DFT results

[PET-MAD corrected by r2SCAN, by heating in classical dynamics] PaKO3 (Pm-3m), temperature: 1200: temperature of its mean structure's first change of symmetry in dynamics under a potential corrected by DFT = 112 K